Computed values

Calculations on Ti₃GeO₈ in C2 with PBEsol yield a unit cell volume of 561.4 Å³ and a number of atoms in the cell of 24. Calculations on Cd₃MgSe₄ in P2₁/m with MACE-MPA-0 (machine-learned potential) yield a unit cell volume of 368.1 Å³ and a number of formula units Z of 2. With r2SCAN, we obtain for Fe₇Mn₆ in R3̄m a unit cell volume (hexagonal axes) of 500.8 Å³ and a number of formula units Z of 3. With r²SCAN+D3(BJ), we obtain for alpha-hafnium nitride bromide a unit cell volume of 125.4 Å³, a number of formula units Z of 2 and a volume per atom of 20.90 Å³. Calculations on Hg₃BeS₂Te₂ in R3m with r2SCAN yield a unit cell volume (hexagonal axes, Z = 3) of 655.7 Å³ and a volume per atom of 27.32 Å³. Calculations on Pb8S11 in C2 with optB86b-vdW yield a unit cell volume of 989.1 Å³, a number of atoms in the cell of 38 and a volume per atom of 26.03 Å³. Calculations on zinc-blende aluminium nitride with OFR2 yield a unit cell volume of 84.00 Å³, a number of atoms in the cell of 8 and a volume per atom of 10.50 Å³. Calculations on BiIn₂Ni₆Sb in Pmm2 with MACE-MPA-0 (machine-learned potential) yield a unit cell volume (Z = 1) of 163.2 Å³ and a volume per atom of 16.32 Å³. With MACE-MPA-0 (machine-learned potential), we obtain for CrCsTe₂ in C2/m a unit cell volume (8 atoms) of 268.9 Å³. Calculations on rock-salt InN in Fm-3m with GFN1-xTB (tight binding) yield a unit cell volume of 114.9 Å³ and a number of atoms in the cell of 8. With SCAN, we obtain for CsCl-type CdSc a unit cell volume (Z = 1) of 42.89 Å³. With r²SCAN+rVV10, we obtain for AlIrCaSr in R3m a unit cell volume (hexagonal axes) of 364.2 Å³, a number of formula units Z of 3 and a volume per atom of 30.35 Å³. With r²SCAN+U, we obtain for Cs4NiO2Br3 in C2/m a unit cell volume of 1591 Å³ and a number of atoms in the cell of 40. With LDA, we obtain for B2 potassium iodide a unit cell volume of 70.33 Å³ and a number of atoms in the cell of 2. Calculations on Sn4Sb in R-3m with r2SCAN yield a unit cell volume (hexagonal axes) of 433.9 Å³ and a number of atoms in the cell of 15. Calculations on Ni₄HfS₄ in I4̄2m with HSE12 yield a unit cell volume (18 atoms) of 294.6 Å³ and a volume per atom of 16.37 Å³.